r2SCAN+rVV10 predicts that the RuAl(110)–single-layer InSe interface (remark: the sheet didn't stay whole) has an unrelaxed work of separation W_sep of 2.24 J m⁻², a vertical distance between the monolayer and the surface of 2.23 angstrom, a WF of the contact of 4.83 eV and a vacuum level with the sheet relative to that without it of 0.333 eV.

r2SCAN+SOC gives Ge substituting for Nb in 1T-NbS2 (space group P-3m1) (1 in 9) a DOS within ~0.4 eV of E_F of 0.456 states/eV per atom.

SCAN gives η-Sn4Au (space group Ccce, No. 68) a DOS within ~0.4 eV of E_F of 0.394 states/eV per atom.

DFT-r2SCAN gives Au3Dy3Sb4 (space group I-43d, No. 220) a bulk-to-shear modulus ratio of 2.02, a longitudinal elastic wave velocity (v_l) of 3.69 km s⁻¹, a S-wave velocity V_S of 2.02 km s⁻¹, an average sound velocity of 2.25 km s⁻¹, a Debye temperature (Θ_D) of 232 K and a minimum lattice thermal conductivity of 0.52 W/m-K.

DFT-r2SCAN gives UGeS (space group P4/nmm, No. 129) a bare plasma frequency ω_pl of 2.42 eV, a square root of the mean-square Fermi velocity of 2.22 ×10⁵ m/s, a ρ_0λ product of 22.1 ×10⁻¹⁶ Ω m², a minimum plasma energy ħω_p of 0.55 eV, a largest principal plasma frequency of 2.93 eV and a ρ_0λ along the best axis of 14.9 ×10⁻¹⁶ Ω m².

PET-OMAD-S (machine-learned potential) gives Ba2PI (space group R3m, No. 160) a minimum optical phonon frequency ω_min at the Γ point (imaginary modes negative) of 49.43 1/cm, a lattice thermal conductivity (κ_xx + κ_yy + κ_zz)/3 at 300 K of 0.965 W/m-K, an in-plane (⊥ c) lattice thermal conductivity at 300 K of 1.158 W/m-K, a lattice thermal conductivity parallel to c (300 K) of 0.577 W/m-K and a direction-averaged lattice contribution to the thermal conductivity at 300 K with every element isotopically pure of 0.966 W/m-K.

DFT-r2SCAN predicts that SnAg6F12 (space group R-3, No. 148) has a bare plasma frequency ω_pl of 0.55 eV, a square root of the mean-square Fermi velocity of 0.60 ×10⁵ m/s, a ρ_0λ product of 104 ×10⁻¹⁶ Ω m², a minimum plasma energy ħω_p of 0.34 eV, a largest principal plasma frequency of 0.63 eV and a ρ_0λ along the best axis of 80.5 ×10⁻¹⁶ Ω m².

derived from r2SCAN and from the RPA on formation and cohesion (on r2SCAN's orbitals) gives rocksalt yttrium nitride (space group Fm-3m, No. 225) an unsigned error in the DFT E_form relative to RPA of 0.039 eV per atom.

r2SCAN with spin–orbit coupling predicts that C14H26N4O10 (space group P-1) has a spin splitting ΔE_VB of 0.00 meV, a spin-splitting parameter α of the valence band of 0.00 eV Å, a spin splitting Δ_CB of 0.00 meV and a spin-splitting coefficient α for conduction electrons of 0.00 eV Å.

DFT-r2SCAN predicts that Ta2Si3C4Ge (space group I-4m2, No. 119) ((110) in-plane biaxial strain of -3%) (remark: doubtful) has an E_strain of 19.07 meV atom⁻¹.

PBEsol+DMFT at 600 K with a fixed double counting, paramagnetic gives Al16Fe7Nb6 (space group Fm-3m, No. 225) (double counting: fixed, bands: pbesol, kelvin: 600) an energy gap from paramagnetic DMFT of 0.0 eV, a mass enhancement m*/m from DFT+DMFT of 1.63, a Sommerfeld constant per formula unit calculated within DMFT of 121.3 mJ/(mol K²), a largest long-time local moment (z component, paramagnetic DMFT) of 0.69 Bohr magnetons and a maximum root-mean-square z component of the instantaneous local moment in DMFT of 1.80 Bohr magnetons.

r2SCAN+rVV10 gives the BP(100)/Bi4Si3O12(100) interface a smallest cross-interface atomic separation of 1.42 angstrom.

r2SCAN with HSE06 band edges predicts that beryllium incorporated on the boron sublattice in Sr2BN2F (space group Pnma, No. 62) has a no. of unpaired electrons for defect charge 0 of 1 and a no. of unpaired electrons for defect charge -1 of 0.00.

DFT-PBEsol gives beta-AuTi3 a minimum optical phonon frequency ω_min at the Γ point (imaginary modes negative) of 107.3 1/cm.

r2SCAN+U+rVV10 predicts that C4H6MnO6 (space group P212121, No. 19) has a magnetic moment of 0.00 μB/atom.

DFT-r2SCAN predicts that Fe17Tb2N3 (space group R-3m, No. 166) has a ρλ along the worst axis of 31.9 ×10⁻¹⁶ Ω m² and a transport spin polarisation of 35 %.

DFT-r2SCAN predicts that Sn6Co4Y(0 0 1) (space group I-42m, No. 121) (thickness t = 13.9 Å) has a computed VBM–CBM gap of 0.00 eV.

TM predicts that MoNbN2 (space group P-6m2, No. 187) has a formation energy per atom of -0.82 eV per atom.

DFT-PBEsol predicts that a neutral O vacancy (site 3 of 3) in Gd2Si2O7 (space group C2/m) (33-atom cell) has a total magnetic moment per cell of 42 Bohr magnetons and a largest on-site spin moment of 6.860 Bohr magnetons.

DFT-r2SCAN predicts that the (001) surface of Li2SiN4S (space group I-4) (remark: may be polar) has an E_surf of 2.00 J m⁻².

DFT-r2SCAN gives a neutral sulfur-on-thallium antisite in Tl2ThLi2S4 (space group C2/m, No. 12) (36-atom supercell, referenced to the pure elements) a defect formation enthalpy ΔH_f of 2.26 eV.

r2SCAN+D3(BJ) predicts that Hf2VS4Se2 (space group P3m1) (remark: doubtful: it includes the strain energy of another functional's geometry) has a formation energy per atom of -1.35 eV per atom.

MACE-MPA-0 (machine-learned potential) predicts that RhSrP (space group P-6m2, No. 187) (remark: without LO-TO splitting) has a maximum zone-center phonon frequency (no LO-TO splitting) of 288 1/cm.

r2SCAN+U gives nickel nitrate (space group R-3, No. 148) a bulk-to-shear modulus ratio of 2.18, a longitudinal elastic wave velocity (v_l) of 5.18 km s⁻¹, a S-wave velocity V_S of 2.76 km s⁻¹, an average sound velocity of 3.09 km s⁻¹, a Debye temperature (Θ_D) of 414 K and a minimum lattice thermal conductivity of 1.2 W/m-K.